First-principles data

CuAl$_{2}$ (101) (I4/mcm)/GaAs (110) (F-43m) interface
functional: r²SCAN+rVV10
shortest distance across: 2.33 Å
interface dipole: 0.24 eV

In (110) (I4/mmm)/GaN (11-20) (P6$_{3}$mc) interface, lattice match 2
functional: r²SCAN+rVV10
shortest distance across: 2.20 Å
interface dipole: -0.322 eV

LaBi (100) (Fm-3m)/TlF (100) (Pbcm) interface
functional: r²SCAN+rVV10
shortest distance across: 2.23 Å
interface dipole: 0.531 eV

YGe$_{3}$ (010) (Cmcm)/ZnSb (100) (Pbca) interface
functional: r²SCAN+rVV10
shortest distance across: 2.74 Å
interface dipole: -2.10 eV

Fm-3m GeTe(110) on Pn-3m Cu2O(110)
functional: r²SCAN+rVV10
shortest distance across: 2.36 Å
interface dipole: 0.143 eV

SiO$_{2}$ (10-10) (P3$_{2}$21)/LaFeO$_{3}$ (110) (Pnma) interface
functional: r²SCAN+rVV10
shortest distance across: 1.64 Å

PdSi (011) (Pnma)/Cu$_{2}$ZnSnS$_{4}$ (100) (I-4) interface
functional: r²SCAN+rVV10
shortest distance across: 2.10 Å
interface dipole: 0.0262 eV

I-42d SiO2(110) on P-3m1 CaCd2As2(0001)
functional: r²SCAN+rVV10
shortest distance across: 2.15 Å

Zr (0001) (P6$_{3}$/mmc)/Bi$_{2}$Te$_{2}$Se (0001) (R-3m) interface, lattice match 2
functional: r²SCAN+rVV10
shortest distance across: 2.79 Å
interface dipole: 0.0605 eV

Co (100) (Fm-3m)/HgF$_{2}$ (100) (Fm-3m) interface
functional: r²SCAN+rVV10
shortest distance across: 1.97 Å
interface dipole: -3.01 eV

W (110) (Im-3m)/ZnAl$_{2}$O$_{4}$ (100) (Fd-3m) interface, lattice match 2
functional: r²SCAN+rVV10
shortest distance across: 2.06 Å
interface dipole: -0.690 eV

NbAs (001) (I4$_{1}$md)/ErAuSn (100) (F-43m) interface
functional: r²SCAN+rVV10
shortest distance across: 2.84 Å

Cmcm ZrSi2(021) on P21/c Ba2Bi2O5(10-1)
functional: r²SCAN+rVV10
shortest distance across: 1.62 Å
interface dipole: 2.34 eV

SiO$_{2}$ (001) (I-42d)/LiBr (100) (Fm-3m) interface
functional: r²SCAN+rVV10
shortest distance across: 1.77 Å

CoSi$_{2}$ (111) (Fm-3m)/GeTe (111) (Fm-3m) interface
functional: r²SCAN+rVV10
shortest distance across: 2.37 Å
interface dipole: 0.51 eV

TaRu (111) (P4/mmm)/PbTiO$_{3}$ (100) (P4mm) interface
functional: r²SCAN+rVV10
shortest distance across: 2.09 Å
interface dipole: -0.76 eV